DFT results

According to r²SCAN, the 189Os Mössbauer spectrum of Pu2Os3Si (R-3m) has an isomer shift against a source of ¹⁸⁹Ir (Os) of -0.84 mm/s. At the r²SCAN level, the 189Os Mössbauer spectrum of La3Os (Pnma) shows an isomer shift against a source of ¹⁸⁹Ir (Os) of -2.37 mm/s.